We ran GGA-PBEsol on orthorhombic Rb2CuBrCl2I (Amm2, No. 38) (remark: not the ground state) and found that its cell volume V (Z = 2) is 487.8 Å³. We ran HSE06 on rhombohedral CaZnCdSO6 (R3, No. 146) (remark: doubtful: the cells may differ in a second way, such as a distortion that only some of them made, so their differences needn't come from the stated change) and found that its volume of the unit cell (hexagonal axes) is 320.6 Å³ and its number of formula units Z is 3. When B2 YIn (Pm-3m, No. 221) is calculated with SevenNet-l3i5 (machine-learned potential), the volume of the unit cell (2 atoms) is 53.67 Å³. We ran PBE+D3(BJ) on ZrReS3Te (P3m1) and found that its volume of the conventional unit cell (Z = 1) is 124.9 Å³.